intermetallic Hf2Nb2Al3 [P6/mmm, No. 191] by SCAN => atomic volume 17.7 Å^3/atom
CsBBr4 [Cmcm, No. 63] by r²SCAN+rVV10 => ⟨q_Bader⟩(Cs) 0.87 e, ⟨q_Bader⟩(B) 1.54 e, ⟨q_Bader⟩(Br) -0.60 e
Cs2InTiCl6 (cesium indium titanium chloride) [Immm, No. 71] by r²SCAN+U+rVV10 => distance between the nearest titanium and chlorine atoms 2.43 Å, distance between the nearest indium and chlorine atoms 2.95 Å, distance between the nearest cesium and chlorine atoms 3.80 Å
intermetallic Sc4RhNi2Ga [R-3m, No. 166] by GGA-PBEsol => atomic volume 16.3 Å^3/atom
MnCoB2 [Amm2] by r2SCAN meta-GGA => electronic DOS at the Fermi energy 0.40 per eV per atom
MoP [P-6m2], +2.4% uniaxial strain along [1-100], other dimensions held by HSE06 hybrid DFT => DOS within ~0.2 eV of EF 0.309 states/eV per atom, Fermi velocity averaged over the Fermi surface 7.469 10⁵ m/s, strain energy per atom 9.842 meV/atom, uniaxial stress (tension positive) 9.078 GPa
BaZrV2O8 (barium zirconium vanadium oxide) [P-3m1, No. 164] by r2SCAN meta-GGA => absolute value of the nuclear quadrupole coupling constant of zirconium 31.9 MHz, highest zero-field quadrupole resonance frequency of the Zr nuclei 9.56 MHz, electric field gradient (EFG) Vzz at vanadium nuclei -0.168 ×10²¹ V/m², electric field gradient asymmetry η at the vanadium nucleus 0.00, absolute value of the nuclear quadrupole coupling constant of vanadium 0.212 MHz, highest zero-field quadrupole resonance frequency of the V nuclei 0.045 MHz
monoclinic hafnia [P21/c, No. 14], Hf-site W adjacent to a Hf-site vacancy (WHf–VHf) by r2SCAN meta-GGA (remark: W_Hf–v_Hf(-4) may not be converged; W_Hf–v_Hf can rearrange into a lower defect) => (-4/-3) defect level above the top of the valence band 3.89 eV
Sc4TiO8 (scandium titanium oxide) [C2/m, No. 12] by rigid-ion Morse (force field) (remark: doubtful: it relaxed to a cell whose proportions differ from the given one's by over 8%) => G_Hill 56.36 GPa, polycrystalline Young's modulus (Hill) 147.8 GPa, Poisson's ratio (Hill) 0.311, longitudinal sound speed in the polycrystalline material 7.758 km/s, transverse wave speed cT in a polycrystalline solid 4.059 km/s, Debye temperature from elastic wave velocities 570.8 K
Ga3BP4 [P-4m2] by vdW-DF => average electron effective mass 0.37 m_e
a-Hf0.74La0.26OxNy (N/(N+O) = 0.27) by r²SCAN+rVV10 (remark: a learned potential made the glass) => mass density 8.78 g cm⁻³
hexagonal gallium nitride, Ga-site Li (LiGa) by DD-RSH-CAM => emission FWHM at 300 K for electron capture in charge state -1 0.55 eV
Ba3Sb2 (tribarium diantimonide) [P-3m1, No. 164], temp. 300 K by r²SCAN+rVV10 => a-axis lattice thermal conductivity of a single 100 nm grain 0.91 W m⁻¹ K⁻¹, phonon thermal conductivity in the b direction inside one 100 nm grain 0.91 W m⁻¹ K⁻¹, single-grain lattice thermal conductivity κl (c axis, 100 nm grain) 0.79 W m⁻¹ K⁻¹
Na2DySbTe4 [P2/m, No. 10] by r²SCAN+rVV10 shifted to the HSE06 gap => refractive index at 589 nm nearly normal to the ab plane 3.65, refractive index at 589 nm in a direction 4° from the a axis 4.92, nb(589 nm) 5.09
TiIrPdGa [I-4m2] by r2SCAN meta-GGA => mean Bader basin volume V_Bader of Ti 9.1 Å³, mean Bader basin volume V_Bader of Ir 20.3 Å³, mean Bader basin volume V_Bader of Pd 16.4 Å³, mean Bader basin volume V_Bader of Ga 12.2 Å³
TmAgSi (thulium silver silicide) [P-62m, No. 189], electron transport by HSE06 hybrid DFT => absolute Seebeck coefficient S(T = 300 K) at doping level N = 1e+18 cm⁻³ -15 μV K⁻¹, absolute Seebeck coefficient S(T = 300 K) at doping level N = 1e+19 cm⁻³ -15 μV K⁻¹, absolute Seebeck coefficient S(T = 300 K) at doping level N = 1e+20 cm⁻³ -17 μV K⁻¹, absolute Seebeck coefficient S(T = 300 K) at doping level N = 1e+21 cm⁻³ -14 μV K⁻¹